{"formula": "ThCr2Ge2", "sg": "I4/mmm", "xc": "DFT (r2SCAN)", "logarithmic derivative of the magnetic moment with respect to volume": 0.67, "bulk modulus under hydrostatic loading [GPa]": 108}
{"formula": "CaSnRuO6", "sg": "P-31c", "xc": "DFT (r2SCAN)", "logarithmic derivative of the magnetic moment with respect to volume": 0.02, "bulk modulus under hydrostatic loading [GPa]": 91.1}
{"formula": "NdYbSe3", "sg": "Cmcm", "xc": "r2SCAN+rVV10", "remark": "4f moments left out", "logarithmic derivative of the magnetic moment with respect to volume": -0.47, "bulk modulus under hydrostatic loading [GPa]": 65.7}
{"formula": "Sc12Co6Pd", "sg": "Im-3", "xc": "DFT (r2SCAN)", "logarithmic derivative of the magnetic moment with respect to volume": 5.30, "bulk modulus under hydrostatic loading [GPa]": 75.4}
{"formula": "V6CrAl", "sg": "Pm-3", "xc": "DFT (r2SCAN)", "logarithmic derivative of the magnetic moment with respect to volume": 5.02, "bulk modulus under hydrostatic loading [GPa]": 167}
{"formula": "Y6ZnAl", "sg": "I4/mmm", "xc": "DFT (r2SCAN)", "logarithmic derivative of the magnetic moment with respect to volume": 0.30, "bulk modulus under hydrostatic loading [GPa]": 48.6}
{"formula": "ZrTiV4", "sg": "I-4m2", "xc": "DFT (r2SCAN)", "logarithmic derivative of the magnetic moment with respect to volume": 7.78, "bulk modulus under hydrostatic loading [GPa]": 112}
{"formula": "Zr8FeIr3", "sg": "C222", "xc": "DFT (r2SCAN)", "logarithmic derivative of the magnetic moment with respect to volume": 3.42}